intermetallic TiPd4Au3 (No. 12), In incorporated on the Au sublattice (In_{Au}) (next to 4 Au and 8 Pd), substitution level 1/12 / LDA / N(E) within ~0.4 eV of EF: 0.535 states/eV per atom